Simulation summary

| formula | space group | case | method | remark | result |
|---|---|---|---|---|---|
| Ag2CuAsO4 | P1, No. 1 | oxygen interstitial (O_i), optimal growth conditions for forming the defect | r2SCAN with HSE06 band edges | further charges may be stable | defect formation energy of the -1 charge state for EF at the valence band edge 1.70 eV |
| Ga3AlP4 | I-42m, No. 121 | antisite gallium on the aluminum sublattice (Ga_Al), optimal growth conditions for forming the defect | r2SCAN with HSE06 band edges | - | defect formation energy of the 0 charge state for EF at the valence band edge -0.01 eV |
| Hg2As3Br | C2/c, No. 15 | oxygen substituting for bromine (O_Br), optimal growth conditions for forming the defect | r2SCAN+rVV10 with HSE06 band edges | - | defect formation energy of the +1 charge state for EF at the valence band edge 0.79 eV; defect formation energy of the 0 charge state for EF at the valence band edge 2.10 eV; defect formation energy of the -1 charge state for EF at the valence band edge 2.89 eV |
| Ba2Cu2Cd2S5 | C2/m, No. 12 | antisite cadmium on the copper sublattice (Cd_Cu), optimal growth conditions for forming the defect | r2SCAN with HSE06 band edges | - | defect formation energy of the +1 charge state for EF at the valence band edge 0.07 eV; defect formation energy of the -1 charge state for EF at the valence band edge 2.98 eV; defect formation energy of the -2 charge state for EF at the valence band edge 5.29 eV; defect formation energy of the -3 charge state for EF at the valence band edge 7.20 eV |
| CaGaO(BO3) | Ccc2 | Be on B's site, in the growth that favours it most | r2SCAN with HSE06 band edges | - | defect formation energy of the +2 charge state for EF at the valence band edge 0.41 eV; defect formation energy of the +1 charge state for EF at the valence band edge 1.24 eV; defect formation energy of the 0 charge state for EF at the valence band edge 2.68 eV; defect formation energy of the -1 charge state for EF at the valence band edge 4.35 eV |
| Sr2PO3N | Pnma, No. 62 | carbon substituting for nitrogen (C_N), optimal growth conditions for forming the defect | r2SCAN with HSE06 band edges | - | defect formation energy of the +1 charge state for EF at the valence band edge 1.44 eV; defect formation energy of the 0 charge state for EF at the valence band edge 2.89 eV; defect formation energy of the -1 charge state for EF at the valence band edge 5.17 eV |
| ZrAuIn | F-43m, No. 216 | germanium substituting for indium (Ge_In), optimal growth conditions for forming the defect | r2SCAN with HSE06 band edges | - | defect formation energy of the +1 charge state for EF at the valence band edge 0.04 eV; defect formation energy of the 0 charge state for EF at the valence band edge 0.71 eV |
| BaIn2Se4 | Fddd | interstitial H, in the growth that favours it most | r2SCAN+rVV10 with HSE06 band edges | - | defect formation energy of the +1 charge state for EF at the valence band edge 0.23 eV; defect formation energy of the -1 charge state for EF at the valence band edge 3.56 eV |
| BaSi7N10 | Pc, No. 7 | phosphorus substituting for silicon (P_Si), 2a site at x = 0.42, y = 0.03, z = 0.34, growth conditions giving the lowest defect formation energy | r2SCAN with HSE06 band edges | - | defect formation energy of the +1 charge state for EF at the valence band edge -2.02 eV; defect formation energy of the 0 charge state for EF at the valence band edge 2.28 eV; defect formation energy of the -1 charge state for EF at the valence band edge 5.52 eV |
| Na3As | P6_3/mmc, No. 194 | interstitial hydrogen atom (H_i), optimal growth conditions for forming the defect | r2SCAN with HSE06 band edges | - | defect formation energy of the +1 charge state for EF at the valence band edge 0.36 eV; defect formation energy of the 0 charge state for EF at the valence band edge 1.09 eV; defect formation energy of the -1 charge state for EF at the valence band edge 2.05 eV |
| HgCd4Se5 | P3m1, No. 156 | cadmium monovacancy (V_Cd), Wyckoff position 1b at (1/3, 2/3, 0.1), growth conditions that minimize the defect formation energy | r2SCAN+rVV10 with HSE06 band edges | - | defect formation energy of the +2 charge state for EF at the valence band edge -0.03 eV; defect formation energy of the +1 charge state for EF at the valence band edge 0.74 eV; defect formation energy of the 0 charge state for EF at the valence band edge 0.81 eV; defect formation energy of the -1 charge state for EF at the valence band edge 1.85 eV; defect formation energy of the -2 charge state for EF at the valence band edge 2.17 eV |
| Ag2CdSiSe4 | I-42m, No. 121 | nitrogen substituting for selenium (N_Se), optimal growth conditions for forming the defect | r2SCAN+rVV10 with HSE06 band edges | further charges may be stable | defect formation energy of the -1 charge state for EF at the valence band edge 3.54 eV |